DFT results

| formula | symmetry | functional | result |
|---|---|---|---|
| CaAu₂Ga | Pnma | DFT-r2SCAN | electric field gradient (EFG) V_zz at calcium nuclei -1.42 ×10²¹ V/m²; (V_xx − V_yy)/V_zz at the Ca site 0.36; magnitude of e²qQ/h at the Ca site 1.40 MHz; highest Ca NQR frequency 0.297 MHz; electric field gradient (EFG) V_zz at gallium nuclei 5.78 ×10²¹ V/m²; (V_xx − V_yy)/V_zz at the Ga site 0.18 |
| CaNiSn | C2/m | DFT-r2SCAN | electric field gradient (EFG) V_zz at calcium nuclei -1.93 ×10²¹ V/m²; (V_xx − V_yy)/V_zz at the Ca site 0.21; magnitude of e²qQ/h at the Ca site 1.91 MHz; highest Ca NQR frequency 0.407 MHz; electric field gradient (EFG) V_zz at nickel nuclei 3.80 ×10²¹ V/m²; (V_xx − V_yy)/V_zz at the Ni site 0.75 |
| Ba₂TiAs₃ | Cmcm | r2SCAN+rVV10 | electric field gradient (EFG) V_zz at barium nuclei 9.02 ×10²¹ V/m²; (V_xx − V_yy)/V_zz at the Ba site 0.14; magnitude of e²qQ/h at the Ba site 51.4 MHz; highest Ba NQR frequency 25.8 MHz; electric field gradient (EFG) V_zz at titanium nuclei -2.63 ×10²¹ V/m²; (V_xx − V_yy)/V_zz at the Ti site 0.13 |
| Zr5CoRu4 | P4/mmm | DFT-r2SCAN | electric field gradient (EFG) V_zz at cobalt nuclei 0.51 ×10²¹ V/m²; (V_xx − V_yy)/V_zz at the Co site 0.00; magnitude of e²qQ/h at the Co site 5.15 MHz; highest Co NQR frequency 1.10 MHz |
| CaLaMg₄Ir₂ | Amm2 | DFT-r2SCAN | electric field gradient (EFG) V_zz at calcium nuclei 3.56 ×10²¹ V/m²; (V_xx − V_yy)/V_zz at the Ca site 0.91; magnitude of e²qQ/h at the Ca site 3.52 MHz; highest Ca NQR frequency 0.686 MHz; electric field gradient (EFG) V_zz at lanthanum nuclei 8.38 ×10²¹ V/m² |
| La₅Sn₂Te₂ | Cmce | r2SCAN+rVV10 | electric field gradient (EFG) V_zz at tin nuclei 13.1 ×10²¹ V/m²; (V_xx − V_yy)/V_zz at the Sn site 0.22; electric field gradient (EFG) V_zz at tellurium nuclei -2.49 ×10²¹ V/m²; (V_xx − V_yy)/V_zz at the Te site 0.53 |
| Zr4PdPt | Cmmm | DFT-r2SCAN | electric field gradient (EFG) V_zz at palladium nuclei -8.52 ×10²¹ V/m²; (V_xx − V_yy)/V_zz at the Pd site 0.02; magnitude of e²qQ/h at the Pd site 136 MHz; highest Pd NQR frequency 40.8 MHz |
| AgBi2TaO6 | P21/c | DFT-r2SCAN | electric field gradient (EFG) V_zz at tantalum nuclei -7.83 ×10²¹ V/m²; (V_xx − V_yy)/V_zz at the Ta site 0.24; magnitude of e²qQ/h at the Ta site 600 MHz; highest Ta NQR frequency 128 MHz |
| V₄PtGa | Cmc2₁ | DFT-r2SCAN | electric field gradient (EFG) V_zz at gallium nuclei -4.00 ×10²¹ V/m²; (V_xx − V_yy)/V_zz at the Ga site 0.30; magnitude of e²qQ/h at the Ga site 16.6 MHz; highest Ga NQR frequency 8.40 MHz |
| RbPb₂LaBr₈ | P2/m | r2SCAN+rVV10 | electric field gradient (EFG) V_zz at lanthanum nuclei -3.74 ×10²¹ V/m²; (V_xx − V_yy)/V_zz at the La site 0.87; magnitude of e²qQ/h at the La site 18.6 MHz; highest La NQR frequency 3.67 MHz |
| Y₃ZrNi₈ | R3m | DFT-r2SCAN | electric field gradient (EFG) V_zz at zirconium nuclei 0.14 ×10²¹ V/m²; (V_xx − V_yy)/V_zz at the Zr site 0.00; magnitude of e²qQ/h at the Zr site 0.576 MHz; highest Zr NQR frequency 0.173 MHz |
| CaMg₁₄Ga | Amm2 | DFT-r2SCAN | electric field gradient (EFG) V_zz at calcium nuclei 1.06 ×10²¹ V/m²; (V_xx − V_yy)/V_zz at the Ca site 0.57; magnitude of e²qQ/h at the Ca site 1.04 MHz; highest Ca NQR frequency 0.216 MHz; electric field gradient (EFG) V_zz at gallium nuclei -5.81 ×10²¹ V/m²; (V_xx − V_yy)/V_zz at the Ga site 0.06 |
| CuAuBi | P3̄m1 | r2SCAN+rVV10 | electric field gradient (EFG) V_zz at copper nuclei 1.92 ×10²¹ V/m²; (V_xx − V_yy)/V_zz at the Cu site 0.00; magnitude of e²qQ/h at the Cu site 10.2 MHz; highest Cu NQR frequency 5.12 MHz; electric field gradient (EFG) V_zz at bismuth nuclei -9.99 ×10²¹ V/m²; (V_xx − V_yy)/V_zz at the Bi site 0.00 |
| YTaCo | P4/nmm | DFT-r2SCAN | electric field gradient (EFG) V_zz at yttrium nuclei -1.66 ×10²¹ V/m²; (V_xx − V_yy)/V_zz at the Y site 0.00; electric field gradient (EFG) V_zz at tantalum nuclei 17.6 ×10²¹ V/m²; (V_xx − V_yy)/V_zz at the Ta site 0.00; magnitude of e²qQ/h at the Ta site 1352 MHz; highest Ta NQR frequency 290 MHz |
| Ag₂Sb₃S₆ | C2/m | DFT-r2SCAN | electric field gradient (EFG) V_zz at silver nuclei 2.02 ×10²¹ V/m²; (V_xx − V_yy)/V_zz at the Ag site 0.22 |
| YCo₂Ga | R3̄m | DFT-r2SCAN | electric field gradient (EFG) V_zz at yttrium nuclei -11.3 ×10²¹ V/m²; (V_xx − V_yy)/V_zz at the Y site 0.00; electric field gradient (EFG) V_zz at cobalt nuclei 4.70 ×10²¹ V/m²; (V_xx − V_yy)/V_zz at the Co site 0.00; magnitude of e²qQ/h at the Co site 47.8 MHz; highest Co NQR frequency 10.2 MHz |
| C₃₀H₁₈F₁₂N₆P₂RhS₆ | C2/m | r2SCAN+rVV10 | electric field gradient (EFG) V_zz at rhodium nuclei -8.71 ×10²¹ V/m²; (V_xx − V_yy)/V_zz at the Rh site 0.08; electric field gradient (EFG) V_zz at phosphorus nuclei -0.169 ×10²¹ V/m²; (V_xx − V_yy)/V_zz at the P site 0.56 |
| CdCoTeO₆ | P3̄1c | r2SCAN+U | electric field gradient (EFG) V_zz at cadmium nuclei -4.08 ×10²¹ V/m²; (V_xx − V_yy)/V_zz at the Cd site 0.00; electric field gradient (EFG) V_zz at cobalt nuclei 14.5 ×10²¹ V/m²; (V_xx − V_yy)/V_zz at the Co site 0.03; magnitude of e²qQ/h at the Co site 148 MHz; highest Co NQR frequency 31.6 MHz |
| Fe2ZrF8 | C2/m | r2SCAN+U | electric field gradient (EFG) V_zz at iron nuclei 16.4 ×10²¹ V/m²; (V_xx − V_yy)/V_zz at the Fe site 0.19; electric field gradient (EFG) V_zz at zirconium nuclei 7.76 ×10²¹ V/m²; (V_xx − V_yy)/V_zz at the Zr site 0.22; magnitude of e²qQ/h at the Zr site 33.0 MHz; highest Zr NQR frequency 9.81 MHz |
| LaSAt | R3̄m | r2SCAN+rVV10 | electric field gradient (EFG) V_zz at lanthanum nuclei 2.95 ×10²¹ V/m²; (V_xx − V_yy)/V_zz at the La site 0.00; magnitude of e²qQ/h at the La site 14.7 MHz; highest La NQR frequency 3.15 MHz; electric field gradient (EFG) V_zz at sulfur nuclei -0.72 ×10²¹ V/m²; (V_xx − V_yy)/V_zz at the S site 0.00 |
| ScTiCo | P4/nmm | DFT-r2SCAN | electric field gradient (EFG) V_zz at scandium nuclei 0.07 ×10²¹ V/m²; (V_xx − V_yy)/V_zz at the Sc site 0.00; magnitude of e²qQ/h at the Sc site 0.392 MHz; highest Sc NQR frequency 0.084 MHz; electric field gradient (EFG) V_zz at titanium nuclei 1.61 ×10²¹ V/m²; (V_xx − V_yy)/V_zz at the Ti site 0.00 |
| potassium dawsonite (KAl(CO₃)(OH)₂) | - | DFT-r2SCAN | electric field gradient (EFG) V_zz at potassium nuclei 2.46 ×10²¹ V/m²; (V_xx − V_yy)/V_zz at the K site 0.20; magnitude of e²qQ/h at the K site 3.59 MHz; highest K NQR frequency 1.81 MHz; electric field gradient (EFG) V_zz at aluminum nuclei 1.14 ×10²¹ V/m²; (V_xx − V_yy)/V_zz at the Al site 0.60 |
| Co₂P₅O₁₅ | P2/c | r2SCAN+U | electric field gradient (EFG) V_zz at cobalt nuclei 11.0 ×10²¹ V/m²; (V_xx − V_yy)/V_zz at the Co site 0.69; magnitude of e²qQ/h at the Co site 112 MHz; highest Co NQR frequency 22.7 MHz |
| Sc₇Cu₂Te₂ | Imm2 | DFT-r2SCAN | electric field gradient (EFG) V_zz at copper nuclei 2.97 ×10²¹ V/m²; (V_xx − V_yy)/V_zz at the Cu site 0.59; magnitude of e²qQ/h at the Cu site 15.8 MHz; highest Cu NQR frequency 8.35 MHz |
| Y(ClO₄)₃ | P6₃/m | DFT-r2SCAN | electric field gradient (EFG) V_zz at yttrium nuclei -5.93 ×10²¹ V/m²; (V_xx − V_yy)/V_zz at the Y site 0.00; electric field gradient (EFG) V_zz at chlorine nuclei -3.21 ×10²¹ V/m²; (V_xx − V_yy)/V_zz at the Cl site 0.38; magnitude of e²qQ/h at the Cl site 6.35 MHz; highest Cl NQR frequency 3.25 MHz |
| Sr₂InO₃Br | P4/nmm | r2SCAN+rVV10 | electric field gradient (EFG) V_zz at indium nuclei 6.65 ×10²¹ V/m²; (V_xx − V_yy)/V_zz at the In site 0.00; magnitude of e²qQ/h at the In site 124 MHz; highest In NQR frequency 20.7 MHz; electric field gradient (EFG) V_zz at bromine nuclei 2.08 ×10²¹ V/m²; (V_xx − V_yy)/V_zz at the Br site 0.00 |
| Ti4C2AsS | P-6m2 | DFT-r2SCAN | electric field gradient (EFG) V_zz at sulfur nuclei 2.16 ×10²¹ V/m²; (V_xx − V_yy)/V_zz at the S site 0.00; magnitude of e²qQ/h at the S site 3.62 MHz; highest S NQR frequency 1.81 MHz |
| Ti₄C₂BiSb | P6̄m2 | DFT-r2SCAN | electric field gradient (EFG) V_zz at carbon nuclei 0.23 ×10²¹ V/m²; (V_xx − V_yy)/V_zz at the C site 0.00; electric field gradient (EFG) V_zz at bismuth nuclei -61.5 ×10²¹ V/m²; (V_xx − V_yy)/V_zz at the Bi site 0.00; magnitude of e²qQ/h at the Bi site 627 MHz; highest Bi NQR frequency 105 MHz |
| Ti₆ZnIn | P4/mmm | DFT-r2SCAN | electric field gradient (EFG) V_zz at zinc nuclei -0.63 ×10²¹ V/m²; (V_xx − V_yy)/V_zz at the Zn site 0.00; magnitude of e²qQ/h at the Zn site 1.87 MHz; highest Zn NQR frequency 0.561 MHz; electric field gradient (EFG) V_zz at indium nuclei -0.42 ×10²¹ V/m²; (V_xx − V_yy)/V_zz at the In site 0.00 |
| FrIF₂ | R3̄m | DFT-r2SCAN | electric field gradient (EFG) V_zz at fluorine nuclei 16.3 ×10²¹ V/m²; (V_xx − V_yy)/V_zz at the F site 0.00 |
| CaCo₂Mn₄O₁₂ | P1 | r2SCAN+U+rVV10 | electric field gradient (EFG) V_zz at calcium nuclei -4.33 ×10²¹ V/m²; (V_xx − V_yy)/V_zz at the Ca site 0.10; magnitude of e²qQ/h at the Ca site 4.27 MHz; highest Ca NQR frequency 0.914 MHz |
| TaMo4S10 | P1 | r2SCAN+rVV10 | electric field gradient (EFG) V_zz at tantalum nuclei -16.9 ×10²¹ V/m²; (V_xx − V_yy)/V_zz at the Ta site 0.08; magnitude of e²qQ/h at the Ta site 1294 MHz; highest Ta NQR frequency 277 MHz |